Within r2SCANh, magnesium chromite in No. 63 (remark: in its own antiferromagnetic order) is found to have a magnetic moment per atom of 0.00 μ_B/atom. CsRbNa2S2 in P4mm was studied in PET-OMAD-S+D3(BJ) (machine-learned potential), where its compression modulus equals 27 GPa. Within r²SCAN, the (100) surface of Mg4Rh3Au in I4/mmm is found to have a work function φ of 4.23 eV. CaMg5In2 in Immm was studied in r²SCAN, where its In quadrupolar coupling magnitude equals 235 MHz and its position of the highest-frequency peak in the indium NQR spectrum equals 39.2 MHz.